Simulation summary

Calculations on Sr2HfSnO6 [P4/mmm] with vdW-DF-C09 yield a volume of the unit cell (10 atoms) of 137.4 Å³.
With r²SCAN, we obtain for Rh7Co [Fm-3m] (remark: not the ground state) a unit-cell volume (32 atoms) of 432.0 Å³.
With r2SCAN+U, we obtain for ZnFeGeO4 [P4122] a conventional cell volume of 297.9 Å³ and a number of atoms in the cell of 28.
Calculations on Mn2NiGa3 [P4/mmm] with GGA-PBEsol yield a unit cell volume (6 atoms) of 74.57 Å³ and a volume per atom of 12.43 Å³.
Calculations on Mg2In2Se5 [P-3m1] with rev-vdW-DF2 yield a conventional cell volume (9 atoms) of 233.6 Å³.
With r²SCAN, we obtain for La2Ni3IrP4 [P-4m2] a volume of the conventional unit cell of 158.6 Å³, a number of atoms in the cell of 10 and a volume per atom of 15.86 Å³.
With GAM, we obtain for W3GaC2 [P63/mmc] a volume of the unit cell (Z = 2) of 146.3 Å³.
Calculations on rhombohedral KNbO3 with MACE-MPA-0 (machine-learned potential) yield a unit-cell volume (hexagonal axes) of 205.9 Å³ and a number of atoms in the cell of 15.
Calculations on SrSc2IrO6 [P63/m] with r²SCAN yield a unit-cell volume of 785.4 Å³, a number of formula units Z of 6 and a volume per atom of 13.09 Å³.
Calculations on Al2VO4 [Pmmn] with r2SCAN+U yield a unit cell volume of 536.5 Å³ and a number of atoms in the cell of 56.
Calculations on Sr2LuOsO6 [P21/c] with r²SCAN yield a unit cell volume of 269.0 Å³, a number of atoms in the cell of 20 and a volume per atom of 13.45 Å³.
Calculations on ZnAl2SiN4 [I-42m] with r²SCAN yield a conventional cell volume (Z = 2) of 165.1 Å³ and a volume per atom of 10.32 Å³.